Calculated properties

## intermetallic Ba2In7Ga (No. 115)
r2SCAN meta-GGA results
abs. cross section per particle volume (small sphere in water, 400–700 nm): 12 μm²/μm³
abs. cross section per particle volume (small sphere in water, 700–1350 nm): 4.9 μm²/μm³

## gold zirconium sulfide (AuZr4S8) (No. 216)
r2SCAN meta-GGA results
abs. cross section per particle volume (small sphere in water, 400–700 nm): 12 μm²/μm³
abs. cross section per particle volume (small sphere in water, 700–1350 nm): 2.1 μm²/μm³

## sodium thallium gold telluride (NaTlAu2Te2) (No. 164)
r²SCAN+rVV10 results
abs. cross section per particle volume (small sphere in water, 400–700 nm): 7.7 μm²/μm³
abs. cross section per particle volume (small sphere in water, 700–1350 nm): 3.3 μm²/μm³

## intermetallic ScGa2 (No. 74)
r2SCAN meta-GGA results
abs. cross section per particle volume (small sphere in water, 400–700 nm): 11 μm²/μm³
abs. cross section per particle volume (small sphere in water, 700–1350 nm): 6.1 μm²/μm³

## VNbCAs (No. 186)
r2SCAN meta-GGA results
abs. cross section per particle volume (small sphere in water, 400–700 nm): 14 μm²/μm³
abs. cross section per particle volume (small sphere in water, 700–1350 nm): 4.7 μm²/μm³

## strontium phosphide (Sr4P) (No. 221)
r²SCAN+rVV10 results
abs. cross section per particle volume (small sphere in water, 400–700 nm): 32 μm²/μm³
abs. cross section per particle volume (small sphere in water, 700–1350 nm): 14 μm²/μm³

## intermetallic TaV2Ga2 (No. 12)
r2SCAN meta-GGA results
abs. cross section per particle volume (small sphere in water, 400–700 nm): 11 μm²/μm³
abs. cross section per particle volume (small sphere in water, 700–1350 nm): 4.2 μm²/μm³

## niobium ruthenium tin boride (Nb2Ru5SnB2) (No. 127)
r2SCAN meta-GGA results
abs. cross section per particle volume (small sphere in water, 400–700 nm): 7.8 μm²/μm³
abs. cross section per particle volume (small sphere in water, 700–1350 nm): 2.5 μm²/μm³

## intermetallic BaSrZn (No. 107)
r2SCAN meta-GGA results
abs. cross section per particle volume (small sphere in water, 400–700 nm): 44 μm²/μm³
abs. cross section per particle volume (small sphere in water, 700–1350 nm): 8.0 μm²/μm³

## D019 Mg3Y (No. 194)
r2SCAN meta-GGA results
abs. cross section per particle volume (small sphere in water, 400–700 nm): 22 μm²/μm³
abs. cross section per particle volume (small sphere in water, 700–1350 nm): 5.3 μm²/μm³

## intermetallic ZrNi4In (No. 216)
r2SCAN meta-GGA results
abs. cross section per particle volume (small sphere in water, 400–700 nm): 14 μm²/μm³
abs. cross section per particle volume (small sphere in water, 700–1350 nm): 4.6 μm²/μm³

## LaHfPd4Al2 (P-6m2)
r2SCAN meta-GGA results
abs. cross section per particle volume (small sphere in water, 400–700 nm): 19 μm²/μm³
abs. cross section per particle volume (small sphere in water, 700–1350 nm): 7.6 μm²/μm³

## Mg8Ag (I4/mmm)
r2SCAN meta-GGA results
abs. cross section per particle volume (small sphere in water, 400–700 nm): 5.0 μm²/μm³
abs. cross section per particle volume (small sphere in water, 700–1350 nm): 1.4 μm²/μm³

## intermetallic Zr2IrPt5 (No. 55)
r2SCAN meta-GGA results
abs. cross section per particle volume (small sphere in water, 400–700 nm): 7.0 μm²/μm³
abs. cross section per particle volume (small sphere in water, 700–1350 nm): 2.7 μm²/μm³

## Nb3AuC2 (P63/mmc)
r2SCAN meta-GGA results
abs. cross section per particle volume (small sphere in water, 400–700 nm): 15 μm²/μm³
abs. cross section per particle volume (small sphere in water, 700–1350 nm): 4.1 μm²/μm³

## Y2Pt4GaAl (P-3m1)
r2SCAN meta-GGA results
abs. cross section per particle volume (small sphere in water, 400–700 nm): 23 μm²/μm³
abs. cross section per particle volume (small sphere in water, 700–1350 nm): 5.1 μm²/μm³